- NbRh2Zn [I4/mmm]: revTPSS unit-cell volume 115.3 Å³, number of formula units Z 2
- VNbN2 [P3m1]: r²SCAN unit-cell volume (Z = 1) 47.95 Å³, volume per atom 11.99 Å³
- LuNiP [I41md]: r²SCAN unit-cell volume (Z = 4) 191.0 Å³, volume per atom 15.92 Å³
- Ca2MgH6 [P-3m1]: r²SCAN unit-cell volume 93.06 Å³, number of formula units Z 1
- RbKSrCaSb2 [Pmm2]: optB88-vdW unit-cell volume 251.9 Å³, number of formula units Z 1, volume per atom 41.99 Å³
- ZrTi2CuIn2 [I4/mmm]: r²SCAN+SOC unit-cell volume 439.9 Å³, number of formula units Z 4, volume per atom 18.33 Å³
- Sr2CuInO3S [P4/nmm]: r²SCAN unit-cell volume 260.8 Å³, number of formula units Z 2
- SrAlF6 [Fm-3m]: WC unit-cell volume (Z = 4) 596.7 Å³
- CaLu2Te4 [C2/m]: r²SCAN+rVV10 unit-cell volume 469.3 Å³, number of atoms in the cell 14
- KLiS [P63/mmc]: HSE unit-cell volume 136.8 Å³, number of atoms in the cell 6
- HgZn3Se4 [P-4m2]: PET-OMat-S (machine-learned potential) unit-cell volume (8 atoms) 202.2 Å³
- CuAu5Ga2Bi2 [P3m1]: PET-OMat-S (machine-learned potential) unit-cell volume 228.7 Å³, number of atoms in the cell 10